According to HSE06 with spin–orbit coupling, Sr<sub>3</sub>GeN<sub>3</sub> (space group R-3) has an intrinsic Seebeck coefficient at 600 K of -83 μV K⁻¹ and an intrinsic Seebeck coefficient at 900 K of -88 μV K⁻¹.
According to r2SCAN with spin–orbit coupling, K<sub>3</sub>BaCu<sub>7</sub>S<sub>6</sub> (space group C2/m) (remark: The undoped crystal's own electrons and holes change the coefficient by 10 μV/K or more up to 10¹⁸ per cm³ at 300 K, up to 10¹⁹ at 600 K and up to 10²⁰ at 900 K, and the second set's often at heavier doping and lower temperature too. Those values, of which some even have their sign reversed, hang on the gap, and on giving electrons and holes the same relaxation time. r2SCAN usually makes a gap too narrow. HSE06 gives these bands a gap of 1.12 eV) has a Seebeck coefficient S of the undoped material at room temperature along the principal axis of lowest conductivity of -133 μV K⁻¹, a Seebeck coefficient S of the undoped material at 600 K along the principal axis of lowest conductivity of -188 μV K⁻¹ and a Seebeck coefficient S of the undoped material at 900 K along the principal axis of lowest conductivity of -207 μV K⁻¹.
At the r2SCAN with spin–orbit coupling level, SrSn<sub>4</sub>Te<sub>5</sub> (space group Immm) (remark: The undoped crystal's own electrons and holes change the coefficient by 10 μV/K or more up to 10¹⁸ per cm³ at 600 K and up to 10¹⁹ at 900 K, and the second set's often at heavier doping and lower temperature too. Those values hang on the gap, and on giving electrons and holes the same relaxation time. r2SCAN usually makes a gap too narrow. HSE06 gives these bands a gap of 0.48 eV) shows a Seebeck tensor component S<sub>aa</sub> at room temperature without doping of 231 μV K⁻¹, a Seebeck tensor component S<sub>aa</sub> at 600 K without doping of 138 μV K⁻¹, a Seebeck tensor component S<sub>aa</sub> at 900 K without doping of 72 μV K⁻¹, a S<sub>b</sub> (undoped, 300 K) of 29 μV K⁻¹, a S<sub>b</sub> (undoped, 600 K) of -22 μV K⁻¹ and a S<sub>b</sub> (undoped, 900 K) of -32 μV K⁻¹.
At the HSE06 with spin–orbit coupling level, AgIO<sub>4</sub> (silver periodate) (space group I4<sub>1</sub>/a) shows an intrinsic Seebeck coefficient at 900 K of -827 μV K⁻¹.
According to r2SCAN with spin–orbit coupling, AgTiF<sub>5</sub> (space group Immm) has a Seebeck tensor component S<sub>aa</sub> at 900 K without doping of -977 μV K⁻¹, a S<sub>b</sub> (undoped, 900 K) of -684 μV K⁻¹ and a c-axis Seebeck coefficient α<sub>c</sub> (undoped, T = 900 K) of 1157 μV K⁻¹.
According to r2SCAN with spin–orbit coupling, C5H4Cl2Cu3N3 (space group P21/m) (remark: The undoped crystal's own electrons and holes change the coefficient by 10 μV/K or more up to 10¹⁸ per cm³ at 600 K and up to 10²⁰ at 900 K, and the second set's often at heavier doping and lower temperature too. Those values, of which some even have their sign reversed, hang on the gap, and on giving electrons and holes the same relaxation time. r2SCAN usually makes a gap too narrow. HSE06 gives these bands a gap of 2.11 eV; The holes are so heavy that they may hop rather than move in bands, which the calculation assumes) has an intrinsic Seebeck coefficient at 600 K of -606 μV K⁻¹ and an intrinsic Seebeck coefficient at 900 K of -445 μV K⁻¹.
At the HSE06 with spin–orbit coupling level, LaPdScSe<sub>3</sub> (space group P2<sub>1</sub>/m) shows an intrinsic Seebeck coefficient at room temperature of -61 μV K⁻¹, an intrinsic Seebeck coefficient at 600 K of -61 μV K⁻¹ and an intrinsic Seebeck coefficient at 900 K of -68 μV K⁻¹.
According to r2SCAN with spin–orbit coupling, Zn2In2S5 (space group P63mc) (remark: The undoped crystal's own electrons and holes change the coefficient by 10 μV/K or more up to 10¹⁹ per cm³ at 600 K and up to 10¹⁹ at 900 K, and the second set's often at heavier doping and lower temperature too. Those values, of which some even have their sign reversed, hang on the gap, and on giving electrons and holes the same relaxation time. r2SCAN usually makes a gap too narrow. HSE06 gives these bands a gap of 0.85 eV) has a Seebeck tensor component S<sub>aa</sub> at room temperature without doping of -293 μV K⁻¹, a Seebeck tensor component S<sub>aa</sub> at 600 K without doping of -110 μV K⁻¹ and a Seebeck tensor component S<sub>aa</sub> at 900 K without doping of -57 μV K⁻¹.
At the r2SCAN with spin–orbit coupling level, TbRhSi3 (space group I4mm) (remark: The undoped crystal's own electrons and holes change the coefficient by 10 μV/K or more up to 10²¹ per cm³ at 300 K, up to 10²¹ at 600 K and up to 10²¹ at 900 K, and the second set's often at heavier doping and lower temperature too. Those values hang on the overlap, and on giving electrons and holes the same relaxation time. In the DFT code and without spin-orbit coupling, HSE06 gives these bands no gap) shows a Seebeck tensor component S<sub>aa</sub> at room temperature without doping of 2 μV K⁻¹, a Seebeck tensor component S<sub>aa</sub> at 600 K without doping of 2 μV K⁻¹, a Seebeck tensor component S<sub>aa</sub> at 900 K without doping of 1 μV K⁻¹, a c-axis Seebeck coefficient α<sub>c</sub> (undoped, T = 300 K) of 6 μV K⁻¹, a c-axis Seebeck coefficient α<sub>c</sub> (undoped, T = 600 K) of 12 μV K⁻¹ and a c-axis Seebeck coefficient α<sub>c</sub> (undoped, T = 900 K) of 17 μV K⁻¹.
According to r2SCAN with spin–orbit coupling, MgHg<sub>2</sub>Te<sub>3</sub> (space group Cc) (remark: The undoped crystal's own electrons and holes change the coefficient by 10 μV/K or more up to 10¹⁸ per cm³ at 600 K and up to 10¹⁹ at 900 K, and the second set's often at heavier doping and lower temperature too. Those values, of which some even have their sign reversed, hang on the gap, and on giving electrons and holes the same relaxation time. r2SCAN usually makes a gap too narrow. HSE06 gives these bands a gap of 0.77 eV) has an undoped Seebeck coefficient along the best-conducting direction at room temperature of -584 μV K⁻¹, an undoped Seebeck coefficient along the best-conducting direction at 600 K of -285 μV K⁻¹, an undoped Seebeck coefficient along the best-conducting direction at 900 K of -189 μV K⁻¹, an undoped Seebeck coefficient along the second-best conducting direction at room temperature of -596 μV K⁻¹, an undoped Seebeck coefficient along the second-best conducting direction at 600 K of -285 μV K⁻¹ and an undoped Seebeck coefficient along the second-best conducting direction at 900 K of -184 μV K⁻¹.
At the r2SCAN with spin–orbit coupling level, Cu<sub>2</sub>GeO<sub>3</sub> (space group Imm2) (remark: The undoped crystal's own electrons and holes change the coefficient by 10 μV/K or more up to 10²⁰ per cm³ at 300 K, up to 10²¹ at 600 K and up to 10²¹ at 900 K, and the second set's often at heavier doping and lower temperature too. Those values, of which some even have their sign reversed, hang on the gap, and on giving electrons and holes the same relaxation time. r2SCAN can close a real gap. HSE06 gives these bands a gap of 1.30 eV) shows a Seebeck tensor component S<sub>aa</sub> at room temperature without doping of -77 μV K⁻¹, a Seebeck tensor component S<sub>aa</sub> at 600 K without doping of -74 μV K⁻¹, a Seebeck tensor component S<sub>aa</sub> at 900 K without doping of -82 μV K⁻¹, a S<sub>b</sub> (undoped, 300 K) of -83 μV K⁻¹, a S<sub>b</sub> (undoped, 600 K) of -95 μV K⁻¹ and a S<sub>b</sub> (undoped, 900 K) of -106 μV K⁻¹.
At the HSE06 with spin–orbit coupling level, Ca<sub>3</sub>GeN<sub>3</sub> (space group R-3) shows an intrinsic Seebeck coefficient at 900 K of -247 μV K⁻¹.
At the r2SCAN with spin–orbit coupling level, marcasite-type OsAs<sub>2</sub> (remark: The undoped crystal's own electrons and holes change the coefficient by 10 μV/K or more up to 10¹⁸ per cm³ at 600 K and up to 10¹⁹ at 900 K, and the second set's often at heavier doping and lower temperature too. Those values, of which some even have their sign reversed, hang on the gap, and on giving electrons and holes the same relaxation time. r2SCAN usually makes a gap too narrow. HSE06 gives these bands a gap of 1.20 eV) shows an intrinsic Seebeck coefficient at 600 K of -206 μV K⁻¹ and an intrinsic Seebeck coefficient at 900 K of -200 μV K⁻¹.
At the HSE06 with spin–orbit coupling level, SrGa2As2 (space group P2/m) shows an undoped Seebeck coefficient along the best-conducting direction at 600 K of -556 μV K⁻¹, an undoped Seebeck coefficient along the best-conducting direction at 900 K of -397 μV K⁻¹, an undoped Seebeck coefficient along the second-best conducting direction at 600 K of 95 μV K⁻¹, an undoped Seebeck coefficient along the second-best conducting direction at 900 K of 189 μV K⁻¹, a Seebeck coefficient S of the undoped material at 600 K along the principal axis of lowest conductivity of -536 μV K⁻¹ and a Seebeck coefficient S of the undoped material at 900 K along the principal axis of lowest conductivity of -450 μV K⁻¹.
At the r2SCAN with spin–orbit coupling level, LiSrN (space group P42/mmc) (remark: The undoped crystal's own electrons and holes change the coefficient by 10 μV/K or more up to 10¹⁸ per cm³ at 600 K and up to 10¹⁹ at 900 K, and the second set's often at heavier doping and lower temperature too. Those values, of which some even have their sign reversed, hang on the gap, and on giving electrons and holes the same relaxation time. r2SCAN usually makes a gap too narrow. HSE06 gives these bands a gap of 1.14 eV) shows an intrinsic Seebeck coefficient at 600 K of -398 μV K⁻¹ and an intrinsic Seebeck coefficient at 900 K of -286 μV K⁻¹.
According to r2SCAN with spin–orbit coupling, AgPS (space group Pnma) (remark: The undoped crystal's own electrons and holes change the coefficient by 10 μV/K or more up to 10¹⁹ per cm³ at 600 K and up to 10²⁰ at 900 K, and the second set's often at heavier doping and lower temperature too. Those values, of which some even have their sign reversed, hang on the gap, and on giving electrons and holes the same relaxation time. r2SCAN usually makes a gap too narrow. HSE06 gives these bands a gap of 0.89 eV) has a c-axis Seebeck coefficient α<sub>c</sub> (undoped, T = 300 K) of 306 μV K⁻¹, a c-axis Seebeck coefficient α<sub>c</sub> (undoped, T = 600 K) of 204 μV K⁻¹ and a c-axis Seebeck coefficient α<sub>c</sub> (undoped, T = 900 K) of 175 μV K⁻¹.
At the HSE06 with spin–orbit coupling level, Sr<sub>2</sub>CaAl<sub>2</sub>As<sub>4</sub> (space group C2/m) shows an undoped Seebeck coefficient along the best-conducting direction at 600 K of -630 μV K⁻¹, an undoped Seebeck coefficient along the best-conducting direction at 900 K of -451 μV K⁻¹, an undoped Seebeck coefficient along the second-best conducting direction at 600 K of 406 μV K⁻¹, an undoped Seebeck coefficient along the second-best conducting direction at 900 K of 330 μV K⁻¹, a Seebeck coefficient S of the undoped material at 600 K along the principal axis of lowest conductivity of 218 μV K⁻¹ and a Seebeck coefficient S of the undoped material at 900 K along the principal axis of lowest conductivity of 177 μV K⁻¹.
At the r2SCAN with spin–orbit coupling level, BaZnZr<sub>2</sub>N<sub>4</sub> (space group Cmcm) (remark: The undoped crystal's own electrons and holes change the coefficient by 10 μV/K or more up to 10¹⁹ per cm³ at 900 K, and the second set's often at heavier doping and lower temperature too. Those values hang on the gap, and on giving electrons and holes the same relaxation time. r2SCAN usually makes a gap too narrow. HSE06 gives these bands a gap of 1.49 eV) shows an intrinsic Seebeck coefficient at 600 K of -430 μV K⁻¹ and an intrinsic Seebeck coefficient at 900 K of -327 μV K⁻¹.
According to r2SCAN with spin–orbit coupling, Bi<sub>3</sub>AsTe<sub>3</sub> (space group P2<sub>1</sub>/m) (remark: The undoped crystal's own electrons and holes change the coefficient by 10 μV/K or more up to 10²⁰ per cm³ at 300 K, up to 10²¹ at 600 K and up to 10²¹ at 900 K, and the second set's often at heavier doping and lower temperature too. Those values, of which some even have their sign reversed, hang on the overlap, and on giving electrons and holes the same relaxation time. r2SCAN can close a real gap. HSE06 gives these bands no gap) has an intrinsic Seebeck coefficient at room temperature of -65 μV K⁻¹, an intrinsic Seebeck coefficient at 600 K of -96 μV K⁻¹ and an intrinsic Seebeck coefficient at 900 K of -106 μV K⁻¹.
According to r2SCAN with spin–orbit coupling, Ba<sub>3</sub>BN<sub>3</sub> (space group P4/mmm) (remark: The undoped crystal's own electrons and holes change the coefficient by 10 μV/K or more up to 10¹⁸ per cm³ at 600 K and up to 10¹⁹ at 900 K, and the second set's often at heavier doping and lower temperature too. Those values hang on the gap, and on giving electrons and holes the same relaxation time. r2SCAN usually makes a gap too narrow. HSE06 gives these bands a gap of 1.31 eV) has an intrinsic Seebeck coefficient at 600 K of -242 μV K⁻¹ and an intrinsic Seebeck coefficient at 900 K of -174 μV K⁻¹.
At the r2SCAN with spin–orbit coupling level, TlScS2 (space group P63/mmc) (remark: The undoped crystal's own electrons and holes change the coefficient by 10 μV/K or more up to 10¹⁸ per cm³ at 900 K, and the second set's often at heavier doping and lower temperature too. Those values hang on the gap, and on giving electrons and holes the same relaxation time. r2SCAN usually makes a gap too narrow. HSE06 gives these bands a gap of 1.27 eV) shows a Seebeck tensor component S<sub>aa</sub> at 600 K without doping of 64 μV K⁻¹, a Seebeck tensor component S<sub>aa</sub> at 900 K without doping of 27 μV K⁻¹, a c-axis Seebeck coefficient α<sub>c</sub> (undoped, T = 600 K) of 824 μV K⁻¹ and a c-axis Seebeck coefficient α<sub>c</sub> (undoped, T = 900 K) of 577 μV K⁻¹.
At the r2SCAN with spin–orbit coupling level, Sr2ZnAsP (space group Cmc21) shows an intrinsic Seebeck coefficient at 600 K of -283 μV K⁻¹ and an intrinsic Seebeck coefficient at 900 K of -209 μV K⁻¹.
According to HSE06 with spin–orbit coupling, PbSn<sub>3</sub>Te<sub>4</sub> (space group Cmmm) has an intrinsic Seebeck coefficient at room temperature of 32 μV K⁻¹, an intrinsic Seebeck coefficient at 600 K of 41 μV K⁻¹ and an intrinsic Seebeck coefficient at 900 K of 61 μV K⁻¹.
At the r2SCAN with spin–orbit coupling level, PbTi2O6 (space group C2/m) (remark: The undoped crystal's own electrons and holes change the coefficient by 10 μV/K or more up to 10¹⁸ per cm³ at 900 K, and the second set's often at heavier doping and lower temperature too. Those values hang on the gap, and on giving electrons and holes the same relaxation time. r2SCAN usually makes a gap too narrow. HSE06 gives these bands a gap of 2.24 eV) shows an undoped Seebeck coefficient along the best-conducting direction at 900 K of -483 μV K⁻¹, an undoped Seebeck coefficient along the second-best conducting direction at 900 K of -468 μV K⁻¹ and a Seebeck coefficient S of the undoped material at 900 K along the principal axis of lowest conductivity of -194 μV K⁻¹.
At the HSE06 with spin–orbit coupling level, LiGe (space group I4<sub>1</sub>/a) shows a Seebeck tensor component S<sub>aa</sub> at room temperature without doping of -9 μV K⁻¹, a Seebeck tensor component S<sub>aa</sub> at 600 K without doping of -8 μV K⁻¹, a Seebeck tensor component S<sub>aa</sub> at 900 K without doping of 0 μV K⁻¹, a c-axis Seebeck coefficient α<sub>c</sub> (undoped, T = 300 K) of 2 μV K⁻¹, a c-axis Seebeck coefficient α<sub>c</sub> (undoped, T = 600 K) of -2 μV K⁻¹ and a c-axis Seebeck coefficient α<sub>c</sub> (undoped, T = 900 K) of -2 μV K⁻¹.
According to r2SCAN with spin–orbit coupling, In2GeTe4 (space group I-42m) (remark: The undoped crystal's own electrons and holes change the coefficient by 10 μV/K or more up to 10¹⁹ per cm³ at 300 K, up to 10²⁰ at 600 K and up to 10²⁰ at 900 K, and the second set's often at heavier doping and lower temperature too. Those values, of which some even have their sign reversed, hang on the gap, and on giving electrons and holes the same relaxation time. r2SCAN usually makes a gap too narrow. HSE06 gives these bands a gap of 0.29 eV) has a Seebeck tensor component S<sub>aa</sub> at room temperature without doping of -2 μV K⁻¹, a Seebeck tensor component S<sub>aa</sub> at 600 K without doping of 1 μV K⁻¹, a Seebeck tensor component S<sub>aa</sub> at 900 K without doping of 2 μV K⁻¹, a c-axis Seebeck coefficient α<sub>c</sub> (undoped, T = 300 K) of -120 μV K⁻¹, a c-axis Seebeck coefficient α<sub>c</sub> (undoped, T = 600 K) of -137 μV K⁻¹ and a c-axis Seebeck coefficient α<sub>c</sub> (undoped, T = 900 K) of -144 μV K⁻¹.
At the r2SCAN with spin–orbit coupling level, Rb<sub>2</sub>TeSe<sub>4</sub> (space group C2/m) (remark: The undoped crystal's own electrons and holes change the coefficient by 10 μV/K or more up to 10¹⁸ per cm³ at 900 K, and the second set's often at heavier doping and lower temperature too. Those values hang on the gap, and on giving electrons and holes the same relaxation time. r2SCAN usually makes a gap too narrow. HSE06 gives these bands a gap of 1.62 eV) shows an intrinsic Seebeck coefficient at 600 K of -305 μV K⁻¹ and an intrinsic Seebeck coefficient at 900 K of -294 μV K⁻¹.
According to r2SCAN with spin–orbit coupling, AgCuIn<sub>2</sub>Se<sub>4</sub> (space group I-42m) (remark: The undoped crystal's own electrons and holes change the coefficient by 10 μV/K or more up to 10¹⁹ per cm³ at 300 K, up to 10²⁰ at 600 K and up to 10²⁰ at 900 K, and the second set's often at heavier doping and lower temperature too. Those values, of which some even have their sign reversed, hang on the gap, and on giving electrons and holes the same relaxation time. r2SCAN usually makes a gap too narrow. HSE06 gives these bands a gap of 0.59 eV) has an intrinsic Seebeck coefficient at room temperature of -75 μV K⁻¹, an intrinsic Seebeck coefficient at 600 K of -62 μV K⁻¹ and an intrinsic Seebeck coefficient at 900 K of -56 μV K⁻¹.
According to HSE06 with spin–orbit coupling, Sc<sub>2</sub>Te<sub>3</sub> (scandium(III) telluride) (space group P-31c) has a Seebeck tensor component S<sub>aa</sub> at room temperature without doping of 466 μV K⁻¹, a Seebeck tensor component S<sub>aa</sub> at 600 K without doping of 248 μV K⁻¹, a Seebeck tensor component S<sub>aa</sub> at 900 K without doping of 184 μV K⁻¹, a c-axis Seebeck coefficient α<sub>c</sub> (undoped, T = 600 K) of 446 μV K⁻¹ and a c-axis Seebeck coefficient α<sub>c</sub> (undoped, T = 900 K) of 309 μV K⁻¹.
According to r2SCAN with spin–orbit coupling, In<sub>2</sub>AsP (space group I-42d) (remark: The undoped crystal's own electrons and holes change the coefficient by 10 μV/K or more up to 10¹⁸ per cm³ at 600 K and up to 10¹⁹ at 900 K, and the second set's often at heavier doping and lower temperature too. Those values hang on the gap, and on giving electrons and holes the same relaxation time. r2SCAN usually makes a gap too narrow. HSE06 gives these bands a gap of 0.88 eV) has a Seebeck tensor component S<sub>aa</sub> at room temperature without doping of -745 μV K⁻¹, a Seebeck tensor component S<sub>aa</sub> at 600 K without doping of -354 μV K⁻¹, a Seebeck tensor component S<sub>aa</sub> at 900 K without doping of -221 μV K⁻¹, a c-axis Seebeck coefficient α<sub>c</sub> (undoped, T = 300 K) of -744 μV K⁻¹, a c-axis Seebeck coefficient α<sub>c</sub> (undoped, T = 600 K) of -353 μV K⁻¹ and a c-axis Seebeck coefficient α<sub>c</sub> (undoped, T = 900 K) of -220 μV K⁻¹.
According to r2SCAN with spin–orbit coupling, Ba<sub>3</sub>Mg<sub>2</sub>Sb<sub>4</sub> (space group C2/m) (remark: The undoped crystal's own electrons and holes change the coefficient by 10 μV/K or more up to 10²⁰ per cm³ at 300 K, up to 10²⁰ at 600 K and up to 10²⁰ at 900 K, and the second set's often at heavier doping and lower temperature too. Those values, of which some even have their sign reversed, hang on the overlap, and on giving electrons and holes the same relaxation time. r2SCAN can close a real gap. HSE06 gives these bands no gap) has a Seebeck coefficient S of the undoped material at room temperature along the principal axis of lowest conductivity of 51 μV K⁻¹, a Seebeck coefficient S of the undoped material at 600 K along the principal axis of lowest conductivity of 89 μV K⁻¹ and a Seebeck coefficient S of the undoped material at 900 K along the principal axis of lowest conductivity of 147 μV K⁻¹.
At the HSE06 with spin–orbit coupling level, Cu2CdGeTe3S (space group Cm) shows an undoped Seebeck coefficient along the best-conducting direction at 600 K of 0 μV K⁻¹, an undoped Seebeck coefficient along the best-conducting direction at 900 K of -55 μV K⁻¹, an undoped Seebeck coefficient along the second-best conducting direction at 600 K of -309 μV K⁻¹, an undoped Seebeck coefficient along the second-best conducting direction at 900 K of -176 μV K⁻¹, a Seebeck coefficient S of the undoped material at 600 K along the principal axis of lowest conductivity of -335 μV K⁻¹ and a Seebeck coefficient S of the undoped material at 900 K along the principal axis of lowest conductivity of -229 μV K⁻¹.